TASK gives Ba2AgSb (space group Fm-3m) a calculated band gap of 0.94 eV.

r2SCANh gives thenardite (anhydrous sodium sulfate) (space group Fddd, orthorhombic) a calculated band gap of 6.91 eV.

HSE06 predicts that La6RhO12 (space group R-3) has a calculated band gap of 1.48 eV.

HSE06 predicts that Bi31FeO32Se16 (space group P4mm) has a calculated band gap of 1.01 eV.